Crystal  Symmetry  System  Theory  Remark  Result  experiment
anatase (TiO2)  -  point defect Vac_O  r2SCAN with HSE06 band edges  further charges may be stable  (0/2+) level relative to the valence band maximum 3.58 eV; (0/2+) level's depth below the conduction band minimum 0.06 eV  -
HfNi2As  P63/mmc  -  DFT-r2SCAN  -  main component Vzz of the EFG tensor at Hf -3.25 ×10²¹ V/m²; Hf quadrupolar asymmetry parameter ηQ 0.00; magnitude of the Hf quadrupole coupling constant 265 MHz; highest nuclear quadrupole resonance frequency of hafnium 56.7 MHz; main component Vzz of the EFG tensor at Ni -3.36 ×10²¹ V/m²; Ni quadrupolar asymmetry parameter ηQ 0.00  -
rhombohedral La3YO6  R-3  -  r2SCAN with independent particles and HSE06's gap, where absorption reaches 1 per μm  0.34 eV above the gap  photon energy at which the absorption coefficient reaches 1 μm⁻¹ 5.72 eV  -
laitakarite (Bi4Se3)  -  point defect Rh_Bi (6-fold site), substituted fraction x = 1/16  rVV10  -  calculated HOMO-LUMO energy gap ΔEHL 0.000 eV  -
orthorhombic CaMgGe  Pnma  (100)-oriented surface, thickness t = 14.8 Å  optB86b-vdW  doubtful: it includes the strain energy of another functional's geometry  γ_surf 0.98 J/m2  -
Ba2GdSbO6  Fm-3m  -  DFT-PBEsol  -  largest local magnetic moment (spin contribution) 6.758 μ_B  -
Pb3Ge5  Pmm2  -  DFT-r2SCAN  -  density 6.953 g/cm3; ⟨dNN⟩ 2.591 Å; unit-cell edge length a 4.232 Å; b-axis length 8.773 Å; unit-cell parameter c 6.334 Å; average of the 4 shortest interatomic distances from the Pb site 2.815 Å  -
orthorhombic La3RhSi2  Pnma  -  DFT-HSE06  -  calculated energy gap 0.00 eV  -
monoclinic Si6GeCSn4  C2  -  DFT-PBEsol  -  min. optical phonon freq. at Γ (imag. as negative) 60.70 cm⁻¹  -
Dy2ZnS4  Pnma  -  DFT-r2SCAN  4f levels left out  E_hull 19 meV atom⁻¹; density 5.14 g/cm3  -
triclinic Cu4Ga3AlSe8  P1  -  DFT-r2SCAN  -  copper 3d occupation number per atom 9.8; mean energy of the filled copper 3d states measured from the valence band edge -1.81 eV; gallium 4s occupation number per atom 1.1; mean energy of the filled gallium 4s states measured from the valence band edge -7.90 eV; gallium 4p occupation number per atom 1.7; aluminum 3p occupation number per atom 1.6  -
monoclinic MgCd2Te3  Cc  -  r2SCAN with the gap of HSE06, with independent particles  -  optical constant k of the film at 193 nm 2.02; optical constant n of the film at a wavelength of 193 nm 2.09  -
AlB2-type ScB2  P6/mmm  -  DFT-PBEsol  -  unit-cell edge length a 3.126 Å; unit-cell parameter c 3.485 Å  a = 3.147, c = 3.516 Å (AlB2 type, 298 K)
tetragonal HfTiPdCu  P4mm  -  DFT-r2SCAN  -  atomic volume 16.1 Å³/atom  -
calcite-type InBO3  -  -  evGW0 from r2SCAN  -  minimum direct band gap (evGW0) 6.32 eV  -
hexagonal TiW2AlC2  P6_3/mmc  -  DFT-r2SCAN  -  formation enthalpy -0.43 eV/atom  -